{"formula": "BaCaN4", "sg": "C2, no. 5", "xc": "r2SCAN", "second-order elastic constant C46 [GPa]": 7.8}
{"formula": "CuMoPd4", "sg": "Pmmm, no. 47", "xc": "r2SCAN", "G [GPa]": 53.8, "modulus of elasticity [GPa]": 148, "transverse contraction ratio": 0.38, "density ρ [g/cm^3]": 11.2, "bulk modulus under hydrostatic loading [GPa]": 203}